DFT results

DFT-r2SCAN predicts that CaMg₂NSb [P4/mmm, tetragonal] has a field gradient Vzz (Ca) of -6.87 ×10²¹ V/m², a field gradient's asymmetry (Ca) of 0.00, a quadrupole coupling size (Ca) of 6.77 MHz, a highest NQR line (Ca) of 1.45 MHz, a field gradient Vzz (Mg) of -4.08 ×10²¹ V/m² and a field gradient's asymmetry (Mg) of 0.10.

DFT-r2SCAN gives Ba₄InPb₄Zr₂₇ [Cmm2, orthorhombic] a density of 6.44 g/cm³, an energy above competing phases of 125 meV/atom, a cohesive energy of 4.96 eV/atom and a states at Fermi level of 0.67 per eV per atom.

DFT-r2SCAN predicts that BeCrS₇Sm₃ [P6₃, hexagonal] (temperature: 300 K) has a lattice thermal conductivity within one 100 nm grain (a) of 1.2 W/(m K), a lattice thermal conductivity within one 100 nm grain (b) of 1.2 W/(m K) and a lattice thermal conductivity within one 100 nm grain (c) of 2.5 W/(m K).

DFT-r2SCAN predicts that AsCa₂MgP [Cmc2₁, orthorhombic] has a mean on site force constant (Ca) of 73 N/m, a mean on site force constant (Mg) of 102 N/m, a mean on site force constant (As) of 97 N/m and a mean on site force constant (P) of 111 N/m.

DFT-r2SCAN gives Cu₂GaGeLa [P4/nmm, tetragonal] a plasma frequency of 4.93 eV, a rms Fermi velocity of 6.54 ×10⁵ m/s, a resistivity times mean free path of 14.4 ×10⁻¹⁶ Ω m², a lowest plasma frequency of 4.30 eV, a highest plasma frequency of 5.22 eV and a resistivity times mean free path along best axis of 12.8 ×10⁻¹⁶ Ω m².

HSE06 + SOC gives holes in Ag3ZrF7 [Cm] (remark: The holes are so heavy that they may hop rather than move in bands, which the calculation assumes) a Seebeck coefficient at 900 K (doping 1e+18 per cm³) of 876 μV/K, a Seebeck coefficient at 900 K (doping 1e+19 per cm³) of 677 μV/K, a Seebeck coefficient at 900 K (doping 1e+20 per cm³) of 479 μV/K and a Seebeck coefficient at 900 K (doping 1e+21 per cm³) of 279 μV/K.

DFT-r2SCAN gives Ag₂F₆Rh [P2₁/c, monoclinic] a states at the Fermi level of 0.45 per eV per atom.

DFT-r2SCAN predicts that Mg₂SnSrZn [I4mm, tetragonal] has a wavelength (dip in reflectance) of 400 nm and a reflectance (dip in reflectance) of 47 %.